DFT results

Pt₂Y₆AsSe₃ in C2/m
functional: r²SCAN
EFG Vzz (As): 1.80 ×10²¹ V/m²
(Vxx − Vyy)/Vzz at the As site: 0.76
absolute value of the nuclear quadrupole coupling constant of arsenic: 13.5 MHz
As NQR frequency ν_NQR (highest line): 7.38 MHz

RuZr₆N in P1̄
functional: r²SCAN
avg. Im ε_inter for λ from 800 to 2500 nm: 37

RuTi₁₆Zn₁₅O₄₈ in R3
functional: HSEsol
computed energy gap including spin-orbit interaction: 2.44 eV
theoretical density: 5.41 g/cm³
formation energy ΔEcp relative to the most competing phases: 23 meV atom⁻¹

Zn₂GdLaAs₂O₂ in P4mm
functional: r²SCAN
EFG Vzz (La): 6.92 ×10²¹ V/m²
(Vxx − Vyy)/Vzz at the La site: 0.00
absolute value of the nuclear quadrupole coupling constant of lanthanum: 34.5 MHz
La NQR frequency ν_NQR (highest line): 7.38 MHz
EFG Vzz (Gd): 18.6 ×10²¹ V/m²
(Vxx − Vyy)/Vzz at the Gd site: 0.00

TaFeO₄ in P2/c
functional: r2SCAN+U
vibrational free energy F_vib at T = 50 K: 70 meV atom⁻¹
vibrational free energy F_vib at T = 100 K: 69 meV atom⁻¹
vibrational free energy F_vib at T = 200 K: 61 meV atom⁻¹
vibrational free energy F_vib at T = 298 K: 46 meV atom⁻¹
vibrational free energy F_vib at T = 600 K: -34 meV atom⁻¹
vibrational free energy F_vib at T = 1000 K: -197 meV atom⁻¹

KAlTiO4 in P31c
functional: r²SCAN
convex hull distance ΔE_hull: 16 meV atom⁻¹
cohesive energy Ec: 5.98 eV per atom
theoretical density: 2.58 g/cm³

Rb2PtCd in Cmcm, (100) surface
functional: r²SCAN
vacuum work function: 1.61 eV

amorphous Ge₀.₇Al₀.₃O₁.₈₅ on 4H-SiC
functional: dielectric-dependent PBE0
remark: a learned potential made the glass
computed insulator band gap: 6.759 eV